Computed values

Formula, Symmetry, Method, Result
tetragonal Cu2 Sb1 Ti1, "P4/mmm, tetragonal", r2SCAN, unit cell volume (4 atoms) 61.20 Å³
SrNi, P63/mmc, r2SCAN+rVV10, unit cell volume (8 atoms) 225.0 Å³; volume per atom 28.13 Å³
Zn4GeS6, Cc, HSE06, unit cell volume (Z = 4) 905.5 Å³
tetragonal Mn1 O4 Rb3, "I-42m, tetragonal", r2SCAN, unit cell volume (Z = 2) 332.6 Å³; volume per atom 20.79 Å³
HfTiSiGe, Pm, PET-OMAD-S (machine-learned potential), unit cell volume 131.2 Å³; number of formula units Z 2
orthorhombic Al4 Pd1 Ru3, "Pmmm, orthorhombic", r2SCAN, unit cell volume 107.3 Å³; number of atoms in the cell 8; volume per atom 13.41 Å³
rhombohedral Cu3 Se3 Zr1, "R-3, rhombohedral", r2SCAN+rVV10, unit cell volume (hexagonal axes) 768.6 Å³; number of formula units Z 6
orthorhombic Au4 Br1 Cl1 K2 Rb4, "Imm2, orthorhombic", PBEsol+D3, unit cell volume 680.5 Å³; number of formula units Z 2; volume per atom 28.35 Å³